## NbV2P [P42/mmc, no. 131]
a learned potential, quasi-harmonic to first order, at constant pressure, on a structure that the potential relaxed and DFT didn't results
heat capacity at constant pressure at 300 K by a learned potential: 91.2 J/(mol K)

## trimagnesium diarsenide (Mg3As2) [C2/m, no. 12]
PBEsol results
mean linear thermal expansion coefficient at 300 K: 16.45 10⁻⁶/K
mean Grüneisen parameter at 300 K: 1.522
heat capacity at constant pressure at 300 K: 118.40 J/(mol K)
entropy at 298.15 K: 159.20 J/(mol K)

## Ho5O5Br3Cl2 [P4/n]
a learned potential, harmonic, on a structure that the potential relaxed and DFT didn't results
ratio of the lowest phonon gap's upper edge to its lower (1 if there is no gap) by a learned potential: 1.65
zero-point energy by a learned potential: 44.5 meV per atom
vibrational entropy at 298 K by a learned potential: 459 J/(mol K)

## monoclinic copper difluoride (CuF2)
harmonic phonons (r2SCAN, with PBEsol's Born charges) results
ratio of the lowest phonon gap's upper edge to its lower (1 if there is no gap) by r2SCAN: 1
zero-point energy by r2SCAN: 50.2 meV per atom
vibrational entropy at 298 K by r2SCAN: 73.5 J/(mol K)
harmonic heat capacity at 298 K by r2SCAN: 63.6 J/(mol K)
lab value: standard entropy 77.452 J/(mol K) (single crystal, 298.15 K, low-temperature heat capacity), heat capacity 65.6 J/(mol K) (monoclinic, 298 K)

## titanium(IV) oxide-II (TiO2) [Pbcn, no. 60]
r2SCAN, harmonic, at constant volume results
harmonic heat capacity at 298 K by r2SCAN: 55.2 J/(mol K)
lab value: TiO2 (rutile, P42/mnm): heat capacity 13.16 cal/(mol K) (298 K)

## Na2Sr2PbO5 [P-1, no. 2]
a learned potential, quasi-harmonic to first order, at constant pressure, on a structure that the potential relaxed and DFT didn't results
heat capacity at constant pressure at 300 K by a learned potential: 218 J/(mol K)

## L12 ScPt3 [Pm-3m, no. 221]
PBEsol results
lowest optical phonon at the zone centre (negative if imaginary): 126.0 cm⁻¹
mean linear thermal expansion coefficient at 300 K: 8.729 10⁻⁶/K
mean Grüneisen parameter at 300 K: 2.299
heat capacity at constant pressure at 300 K: 98.40 J/(mol K)
entropy at 298.15 K: 142.36 J/(mol K)

## CsCuCd2Se3 [Ama2, no. 40], element: Cs
a learned potential, harmonic, at constant volume, on a structure that the potential relaxed and DFT didn't results
harmonic heat capacity at 298 K by a learned potential: 169.4 J/(mol K)

## rock-salt baria (BaO)
PBEsol results
mean linear thermal expansion coefficient at 300 K: 15.18 10⁻⁶/K
mean Grüneisen parameter at 300 K: 1.886
heat capacity at constant pressure at 300 K: 48.28 J/(mol K)
entropy at 298.15 K: 73.30 J/(mol K)
lab value: linear thermal expansion coefficient 12.8 10⁻⁶/K, Grüneisen parameter 1.56, heat capacity 47.78 J/(mol K), standard entropy 70.42 J/(mol K) (298 K)

## GeSi3 [R3m, no. 160]
PBEsol results
entropy at 298.15 K: 89.04 J/(mol K)

## MgAgAs-type TiPtGe
PBEsol results
lowest optical phonon at the zone centre (negative if imaginary): 198.2 cm⁻¹
mean linear thermal expansion coefficient at 300 K: 6.968 10⁻⁶/K
mean Grüneisen parameter at 300 K: 1.586
heat capacity at constant pressure at 300 K: 69.93 J/(mol K)
entropy at 298.15 K: 91.05 J/(mol K)

## HoTa4C5 [I4/m, no. 87]
PBEsol, quasi-harmonic to first order, at constant pressure results
heat capacity at constant pressure at 300 K by PBEsol: 193 J/(mol K)